Computed values

DFT (r2SCAN) predicts that HfZrCN (R3m) has a V/N of 12.3 Å3/atom.
DFT (r2SCAN) gives Co2AlB2 (Cmmm) a largest spin magnetic moment in an atom-centered sphere of 0.54 μ_B.
DFT (r2SCAN) predicts that the PtB (001) surface (I4/mmm) (terminated by B over 2 Pt) has a surface formation energy of 1.69 J m⁻².
DFT (r2SCAN) predicts that T1-phase NaNbO3 (Cmcm) has an average volume of sodium atoms by Bader partitioning of 8.1 Å³, an average volume of niobium atoms by Bader partitioning of 8.8 Å³ and an average volume of oxygen atoms by Bader partitioning of 14.0 Å³.
DFT (r2SCAN) predicts that MgTaRhIr (I-4m2) has a calculated band gap with SOC of 0.00 eV.
r²SCAN with spin–orbit coupling predicts that mobile holes (h⁺) in fluorite-type RaF2 (remark: The holes are so heavy that they may hop rather than move in bands, which the calculation assumes) has a largest ratio of power factor to scattering time at 300 K of 24 ×10¹⁰ W/(m K² s), a largest ratio of power factor to scattering time at 600 K of 22 ×10¹⁰ W/(m K² s) and a largest ratio of power factor to scattering time at 900 K of 19 ×10¹⁰ W/(m K² s).
DFT (r2SCAN) predicts that Pt2PdIn (P4/mmm) has a superconducting gap Δ of 0.021 meV, a London magnetic penetration depth of 47 nm, a superconducting coherence length of 2900 nm, a phonon-enhanced Sommerfeld coefficient of 11 mJ/(K² mol of formula units), an electronic density of states N(EF) for both spin directions of 0.87 per eV per atom and a ħω_p of 5.0 eV.
r²SCAN+rVV10 gives Pm-3m ZrIr3(110) deposited on P213 RuSi(110) a minimum interfacial distance of 2.38 Å and a dipole potential step across the interface of -0.44 eV.